SevenNet-l3i5 (machine-learned potential) gives Rb₂SeBr₄ (I4/mmm) a heat of formation of -1.2 eV atom⁻¹. r2SCAN predicts that the PdZn₃(213) surface (I4/mmm) has an E_vac − EF of 4.4 eV. r²SCAN+U and HSE06 predicts that Mn(PO4)F (P-1) has a high-frequency dielectric constant of 4.34, an ε0 − ε∞ of 6.44, a n of 2.08, a Δn of 0.271, a R (below Eg) of 0.124 and an electronic dipole polarizability of 9.82 Å³ per formula unit. r²SCAN+rVV10 gives amorphous Hf₁₉.₂Si₇.₈Ti₄.₄Al₂.₄O₆₆.₃ (remark: a learned potential made the glass) a mass per unit volume of 6.585 g/cm3, a Young modulus of 106.912 GPa, a mean cation coordination number of 5.458, an average bond length of 1.978 Å and a formation energy of -3.429 eV atom⁻¹. r2SCAN gives AgBi₂RhO₆ (R3) an average partial charge on silver by Bader partitioning of 0.68 e, an average partial charge on bismuth by Bader partitioning of 2.14 e, an average partial charge on rhodium by Bader partitioning of 1.51 e and an average partial charge on oxygen by Bader partitioning of -1.08 e. r2SCAN gives YCuGa2 (Cmmm) a heat of formation of -0.6 eV atom⁻¹. PBEsol predicts that NaAgCdGeSe4 (I-4) (+1% uniaxial strain along [100]) has a lowest Γ-point phonon frequency excluding acoustic modes (imaginary reported as negative) of 19.73 cm^-1. r2SCAN gives Ir₃Zn (Imm2) a ħω_p of 5.62 eV, a root mean square (RMS) electron velocity on the Fermi surface of 6.23 ×10⁵ m/s, a ρλ of 10.2 ×10⁻¹⁶ Ω m², a minimum unscreened plasma frequency of 3.67 eV, a plasma frequency along the direction where it is highest of 7.29 eV and a product of bulk resistivity and mean free path (ρ0λ) along the optimal axis of 6.37 ×10⁻¹⁶ Ω m².